Experiment gives CdIn2S4 (Fd-3m) a refractive index of 2.55. When CdIn2S4 (space group Fd-3m) (gap: G0W0, wavelength: 480, thickness: 500) is calculated with r2SCAN+rVV10 with independent particles and G0W0's gap, at long wavelengths, the static refractive index in the independent-particle approximation is 2.46 and the IPA birefringence Δn(0) in the static limit is 0.000. We ran r2SCAN+rVV10 with independent particles and r2SCAN+rVV10's gap, at long wavelengths on KCuTe (space group P6_3/mmc) (gap: own, wavelength: 589, thickness: 500) and found that its static refractive index in the independent-particle approximation is 2.64 and its IPA birefringence Δn(0) in the static limit is 0.644. We ran r2SCAN+rVV10 with independent particles and HSE06's gap, at long wavelengths on LiBeCl3 (space group C2/m) (gap: HSE06, wavelength: 589, thickness: 500) and found that its static refractive index in the independent-particle approximation is 1.70 and its IPA birefringence Δn(0) in the static limit is 0.024. We ran r2SCAN with independent particles and HSE06's gap, at long wavelengths on RbNbSeS2 (space group Cmc2_1) (gap: HSE06, wavelength: 589, thickness: 500) and found that its static refractive index in the independent-particle approximation is 2.75 and its IPA birefringence Δn(0) in the static limit is 0.754. We ran r2SCAN with independent particles and HSE06's gap, at long wavelengths on PdBr4 (space group P2/c) (gap: HSE06, wavelength: 589, thickness: 500) and found that its static refractive index in the independent-particle approximation is 3.55 and its IPA birefringence Δn(0) in the static limit is 0.354. We ran r2SCAN+rVV10 with independent particles and HSE06's gap, at long wavelengths on Sr2MgP2 (space group P2_1/c) (gap: HSE06, wavelength: 589, thickness: 500) and found that its static refractive index in the independent-particle approximation is 2.64 and its IPA birefringence Δn(0) in the static limit is 0.062. We ran r2SCAN with independent particles and r2SCAN's gap, at long wavelengths on SrAs (space group P63/mmc) (gap: own, wavelength: 589, thickness: 500) and found that its static refractive index in the independent-particle approximation is 3.07 and its IPA birefringence Δn(0) in the static limit is 0.604. We ran r2SCAN with independent particles and HSE06's gap, at long wavelengths on Rb2Al2H3 (space group C2/m) (gap: HSE06, wavelength: 589, thickness: 500) and found that its static refractive index in the independent-particle approximation is 2.44 and its IPA birefringence Δn(0) in the static limit is 0.927.